Calculated properties

r²SCAN run on LiZr2N3 (space group Cmcm) finished: r2SCAN phonon thermal conductivity in the a direction at 300 K from Boltzmann transport theory = 10.55 W m-1 K-1, lattice contribution to the thermal conductivity along b at 300 K (Boltzmann transport, r2SCAN meta-GGA) = 10.12 W m-1 K-1, κL,c(300 K) from DFT (r2SCAN) + phonon BTE = 21.26 W m-1 K-1, phonon mean free path at 50% cumulative lattice thermal conductivity at 300 K (BTE, r2SCAN) = 77.3 nm, isotropic average of the lattice thermal conductivity tensor at 300 K without isotopic disorder (phonon Boltzmann equation, r2SCAN meta-GGA) = 14.23 W m-1 K-1, proportion of heat-carrying phonon scattering due to four-phonon interactions in an r2SCAN BTE calculation at 300 K = 8.2 %
r2SCAN+rVV10 run on InSe3 (space group P1) finished: r2SCAN phonon thermal conductivity in the a direction at 300 K from Boltzmann transport theory = 2.06 W m-1 K-1, lattice contribution to the thermal conductivity along b at 300 K (Boltzmann transport, r2SCAN meta-GGA) = 0.60 W m-1 K-1, κL,c(300 K) from DFT (r2SCAN) + phonon BTE = 0.88 W m-1 K-1, phonon mean free path at 50% cumulative lattice thermal conductivity at 300 K (BTE, r2SCAN) = 14.2 nm, isotropic average of the lattice thermal conductivity tensor at 300 K without isotopic disorder (phonon Boltzmann equation, r2SCAN meta-GGA) = 1.15 W m-1 K-1, proportion of heat-carrying phonon scattering due to four-phonon interactions in an r2SCAN BTE calculation at 300 K = 11.0 %
r²SCAN run on HgWO4 (space group P2/c) finished: r2SCAN phonon thermal conductivity in the a direction at 300 K from Boltzmann transport theory = 2.46 W m-1 K-1, lattice contribution to the thermal conductivity along b at 300 K (Boltzmann transport, r2SCAN meta-GGA) = 1.31 W m-1 K-1, κL,c(300 K) from DFT (r2SCAN) + phonon BTE = 3.94 W m-1 K-1, phonon mean free path at 50% cumulative lattice thermal conductivity at 300 K (BTE, r2SCAN) = 4.6 nm, isotropic average of the lattice thermal conductivity tensor at 300 K without isotopic disorder (phonon Boltzmann equation, r2SCAN meta-GGA) = 2.58 W m-1 K-1, proportion of heat-carrying phonon scattering due to four-phonon interactions in an r2SCAN BTE calculation at 300 K = 10.8 %
r²SCAN run on KPrTe4 (space group P4/nbm) finished: r2SCAN phonon thermal conductivity in the a direction at 300 K from Boltzmann transport theory = 1.51 W m-1 K-1, lattice contribution to the thermal conductivity along b at 300 K (Boltzmann transport, r2SCAN meta-GGA) = 1.51 W m-1 K-1, κL,c(300 K) from DFT (r2SCAN) + phonon BTE = 0.45 W m-1 K-1, phonon mean free path at 50% cumulative lattice thermal conductivity at 300 K (BTE, r2SCAN) = 17.9 nm, isotropic average of the lattice thermal conductivity tensor at 300 K without isotopic disorder (phonon Boltzmann equation, r2SCAN meta-GGA) = 1.17 W m-1 K-1, proportion of heat-carrying phonon scattering due to four-phonon interactions in an r2SCAN BTE calculation at 300 K = 7.5 %
r2SCAN+rVV10 run on CuCd2AlTe4 (space group I-42m) finished: r2SCAN phonon thermal conductivity in the a direction at 300 K from Boltzmann transport theory = 4.55 W m-1 K-1, lattice contribution to the thermal conductivity along b at 300 K (Boltzmann transport, r2SCAN meta-GGA) = 4.55 W m-1 K-1, κL,c(300 K) from DFT (r2SCAN) + phonon BTE = 3.62 W m-1 K-1, phonon mean free path at 50% cumulative lattice thermal conductivity at 300 K (BTE, r2SCAN) = 95.5 nm, isotropic average of the lattice thermal conductivity tensor at 300 K without isotopic disorder (phonon Boltzmann equation, r2SCAN meta-GGA) = 4.30 W m-1 K-1, proportion of heat-carrying phonon scattering due to four-phonon interactions in an r2SCAN BTE calculation at 300 K = 18.3 %
r2SCAN+rVV10 run on pyrite-type ZnSe2 finished: r2SCAN phonon thermal conductivity in the a direction at 300 K from Boltzmann transport theory = 1.67 W m-1 K-1, lattice contribution to the thermal conductivity along b at 300 K (Boltzmann transport, r2SCAN meta-GGA) = 1.67 W m-1 K-1, κL,c(300 K) from DFT (r2SCAN) + phonon BTE = 1.67 W m-1 K-1, phonon mean free path at 50% cumulative lattice thermal conductivity at 300 K (BTE, r2SCAN) = 12.9 nm, isotropic average of the lattice thermal conductivity tensor at 300 K without isotopic disorder (phonon Boltzmann equation, r2SCAN meta-GGA) = 1.68 W m-1 K-1, proportion of heat-carrying phonon scattering due to four-phonon interactions in an r2SCAN BTE calculation at 300 K = 11.2 %
r²SCAN run on La4O4S3 (space group Amm2) finished: r2SCAN phonon thermal conductivity in the a direction at 300 K from Boltzmann transport theory = 6.23 W m-1 K-1, lattice contribution to the thermal conductivity along b at 300 K (Boltzmann transport, r2SCAN meta-GGA) = 7.74 W m-1 K-1, κL,c(300 K) from DFT (r2SCAN) + phonon BTE = 3.58 W m-1 K-1, phonon mean free path at 50% cumulative lattice thermal conductivity at 300 K (BTE, r2SCAN) = 40.7 nm, isotropic average of the lattice thermal conductivity tensor at 300 K without isotopic disorder (phonon Boltzmann equation, r2SCAN meta-GGA) = 5.86 W m-1 K-1, proportion of heat-carrying phonon scattering due to four-phonon interactions in an r2SCAN BTE calculation at 300 K = 4.4 %
r²SCAN run on RbAlF4 (space group Pmmn) finished: r2SCAN phonon thermal conductivity in the a direction at 300 K from Boltzmann transport theory = 3.90 W m-1 K-1, lattice contribution to the thermal conductivity along b at 300 K (Boltzmann transport, r2SCAN meta-GGA) = 4.00 W m-1 K-1, κL,c(300 K) from DFT (r2SCAN) + phonon BTE = 1.05 W m-1 K-1, phonon mean free path at 50% cumulative lattice thermal conductivity at 300 K (BTE, r2SCAN) = 2.5 nm, isotropic average of the lattice thermal conductivity tensor at 300 K without isotopic disorder (phonon Boltzmann equation, r2SCAN meta-GGA) = 2.99 W m-1 K-1, proportion of heat-carrying phonon scattering due to four-phonon interactions in an r2SCAN BTE calculation at 300 K = 17.1 %
r2SCAN+rVV10 run on ZnCoS2 (space group P-4m2) (remark: without scattering by spins) finished: r2SCAN phonon thermal conductivity in the a direction at 300 K from Boltzmann transport theory = 37.13 W m-1 K-1, lattice contribution to the thermal conductivity along b at 300 K (Boltzmann transport, r2SCAN meta-GGA) = 37.13 W m-1 K-1, κL,c(300 K) from DFT (r2SCAN) + phonon BTE = 32.87 W m-1 K-1, isotropic average of the lattice thermal conductivity tensor at 300 K without isotopic disorder (phonon Boltzmann equation, r2SCAN meta-GGA) = 38.58 W m-1 K-1, maximum directional lattice thermal conductivity at 300 K from the Boltzmann transport equation with r2SCAN = 37.13 W m-1 K-1
r2SCAN+rVV10 run on HfTeSe4 (space group P2/m) finished: r2SCAN phonon thermal conductivity in the a direction at 300 K from Boltzmann transport theory = 1.37 W m-1 K-1, lattice contribution to the thermal conductivity along b at 300 K (Boltzmann transport, r2SCAN meta-GGA) = 6.05 W m-1 K-1, κL,c(300 K) from DFT (r2SCAN) + phonon BTE = 5.85 W m-1 K-1, phonon mean free path at 50% cumulative lattice thermal conductivity at 300 K (BTE, r2SCAN) = 66.1 nm, isotropic average of the lattice thermal conductivity tensor at 300 K without isotopic disorder (phonon Boltzmann equation, r2SCAN meta-GGA) = 4.45 W m-1 K-1, proportion of heat-carrying phonon scattering due to four-phonon interactions in an r2SCAN BTE calculation at 300 K = 8.9 %
r²SCAN run on BeGaBO4 (space group R-3) finished: r2SCAN phonon thermal conductivity in the a direction at 300 K from Boltzmann transport theory = 11.81 W m-1 K-1, lattice contribution to the thermal conductivity along b at 300 K (Boltzmann transport, r2SCAN meta-GGA) = 11.81 W m-1 K-1, κL,c(300 K) from DFT (r2SCAN) + phonon BTE = 17.52 W m-1 K-1, phonon mean free path at 50% cumulative lattice thermal conductivity at 300 K (BTE, r2SCAN) = 120.4 nm, isotropic average of the lattice thermal conductivity tensor at 300 K without isotopic disorder (phonon Boltzmann equation, r2SCAN meta-GGA) = 13.87 W m-1 K-1, proportion of heat-carrying phonon scattering due to four-phonon interactions in an r2SCAN BTE calculation at 300 K = 2.8 %
r²SCAN run on stannite CuZn2InS4 (space group I-42m) finished: r2SCAN phonon thermal conductivity in the a direction at 300 K from Boltzmann transport theory = 13.64 W m-1 K-1, lattice contribution to the thermal conductivity along b at 300 K (Boltzmann transport, r2SCAN meta-GGA) = 13.64 W m-1 K-1, κL,c(300 K) from DFT (r2SCAN) + phonon BTE = 13.55 W m-1 K-1, phonon mean free path at 50% cumulative lattice thermal conductivity at 300 K (BTE, r2SCAN) = 231.8 nm, isotropic average of the lattice thermal conductivity tensor at 300 K without isotopic disorder (phonon Boltzmann equation, r2SCAN meta-GGA) = 13.80 W m-1 K-1, proportion of heat-carrying phonon scattering due to four-phonon interactions in an r2SCAN BTE calculation at 300 K = 16.9 %
r²SCAN run on BaIn2Sb4 (space group Pnma) finished: r2SCAN phonon thermal conductivity in the a direction at 300 K from Boltzmann transport theory = 0.69 W m-1 K-1, lattice contribution to the thermal conductivity along b at 300 K (Boltzmann transport, r2SCAN meta-GGA) = 1.33 W m-1 K-1, κL,c(300 K) from DFT (r2SCAN) + phonon BTE = 0.44 W m-1 K-1, phonon mean free path at 50% cumulative lattice thermal conductivity at 300 K (BTE, r2SCAN) = 16.6 nm, isotropic average of the lattice thermal conductivity tensor at 300 K without isotopic disorder (phonon Boltzmann equation, r2SCAN meta-GGA) = 0.82 W m-1 K-1, proportion of heat-carrying phonon scattering due to four-phonon interactions in an r2SCAN BTE calculation at 300 K = 11.4 %; vs expt.: thermal conductivity 1.7 W/(m K) (polycrystal, 298 K, ingot sample, total, approximate), thermal conductivity 1.7 W/(m K) (298 K, total, ingot sample, p-type)
r²SCAN run on Cs2CuVTe3S (space group P-1) finished: r2SCAN phonon thermal conductivity in the a direction at 300 K from Boltzmann transport theory = 0.37 W m-1 K-1, lattice contribution to the thermal conductivity along b at 300 K (Boltzmann transport, r2SCAN meta-GGA) = 0.21 W m-1 K-1, κL,c(300 K) from DFT (r2SCAN) + phonon BTE = 0.16 W m-1 K-1, phonon mean free path at 50% cumulative lattice thermal conductivity at 300 K (BTE, r2SCAN) = 2.9 nm, isotropic average of the lattice thermal conductivity tensor at 300 K without isotopic disorder (phonon Boltzmann equation, r2SCAN meta-GGA) = 0.24 W m-1 K-1, proportion of heat-carrying phonon scattering due to four-phonon interactions in an r2SCAN BTE calculation at 300 K = 16.5 %
r²SCAN run on Li2SrSiTe4 (space group I-42m) finished: r2SCAN phonon thermal conductivity in the a direction at 300 K from Boltzmann transport theory = 1.44 W m-1 K-1, lattice contribution to the thermal conductivity along b at 300 K (Boltzmann transport, r2SCAN meta-GGA) = 1.44 W m-1 K-1, κL,c(300 K) from DFT (r2SCAN) + phonon BTE = 1.09 W m-1 K-1, phonon mean free path at 50% cumulative lattice thermal conductivity at 300 K (BTE, r2SCAN) = 15.8 nm, isotropic average of the lattice thermal conductivity tensor at 300 K without isotopic disorder (phonon Boltzmann equation, r2SCAN meta-GGA) = 1.35 W m-1 K-1, proportion of heat-carrying phonon scattering due to four-phonon interactions in an r2SCAN BTE calculation at 300 K = 13.2 %
r²SCAN run on Ho2C2Te (space group C2/c) (remark: without scattering by electrons; metallic, and in good metals electrons carry most of the heat; the lattice part leaves out scattering by electrons, so may be too high) finished: r2SCAN phonon thermal conductivity in the a direction at 300 K from Boltzmann transport theory = 2.50 W m-1 K-1, lattice contribution to the thermal conductivity along b at 300 K (Boltzmann transport, r2SCAN meta-GGA) = 1.79 W m-1 K-1, κL,c(300 K) from DFT (r2SCAN) + phonon BTE = 2.18 W m-1 K-1, isotropic average of the lattice thermal conductivity tensor at 300 K without isotopic disorder (phonon Boltzmann equation, r2SCAN meta-GGA) = 2.21 W m-1 K-1, maximum directional lattice thermal conductivity at 300 K from the Boltzmann transport equation with r2SCAN = 2.72 W m-1 K-1
r²SCAN run on Ca3Ga2Sn2SiO12 (space group I41/acd) finished: r2SCAN phonon thermal conductivity in the a direction at 300 K from Boltzmann transport theory = 5.43 W m-1 K-1, lattice contribution to the thermal conductivity along b at 300 K (Boltzmann transport, r2SCAN meta-GGA) = 5.43 W m-1 K-1, κL,c(300 K) from DFT (r2SCAN) + phonon BTE = 7.19 W m-1 K-1, phonon mean free path at 50% cumulative lattice thermal conductivity at 300 K (BTE, r2SCAN) = 55.2 nm, isotropic average of the lattice thermal conductivity tensor at 300 K without isotopic disorder (phonon Boltzmann equation, r2SCAN meta-GGA) = 6.07 W m-1 K-1, proportion of heat-carrying phonon scattering due to four-phonon interactions in an r2SCAN BTE calculation at 300 K = 4.4 %
r²SCAN run on Cu2CdSnTe2Se2 (space group Fmm2) (remark: without scattering by electrons) finished: r2SCAN phonon thermal conductivity in the a direction at 300 K from Boltzmann transport theory = 4.44 W m-1 K-1, lattice contribution to the thermal conductivity along b at 300 K (Boltzmann transport, r2SCAN meta-GGA) = 4.30 W m-1 K-1, κL,c(300 K) from DFT (r2SCAN) + phonon BTE = 3.64 W m-1 K-1, isotropic average of the lattice thermal conductivity tensor at 300 K without isotopic disorder (phonon Boltzmann equation, r2SCAN meta-GGA) = 4.16 W m-1 K-1, maximum directional lattice thermal conductivity at 300 K from the Boltzmann transport equation with r2SCAN = 4.44 W m-1 K-1
r2SCAN+rVV10 run on zinc-blende CdS (space group F-43m) finished: r2SCAN phonon thermal conductivity in the a direction at 300 K from Boltzmann transport theory = 12.69 W m-1 K-1, lattice contribution to the thermal conductivity along b at 300 K (Boltzmann transport, r2SCAN meta-GGA) = 12.69 W m-1 K-1, κL,c(300 K) from DFT (r2SCAN) + phonon BTE = 12.69 W m-1 K-1, phonon mean free path at 50% cumulative lattice thermal conductivity at 300 K (BTE, r2SCAN) = 132.2 nm, isotropic average of the lattice thermal conductivity tensor at 300 K without isotopic disorder (phonon Boltzmann equation, r2SCAN meta-GGA) = 13.35 W m-1 K-1, proportion of heat-carrying phonon scattering due to four-phonon interactions in an r2SCAN BTE calculation at 300 K = 36.0 %; vs expt.: CdS (greenockite, P63mc): thermal conductivity 14 W/(m K) (in the basal plane), thermal conductivity 16 W/(m K) (along c)